Simulation summary

With mBEEF, we obtain for HfNiCuIn in F-43m a unit-cell volume (16 atoms) of 244.5 Å³ and a volume per atom of 15.28 Å³.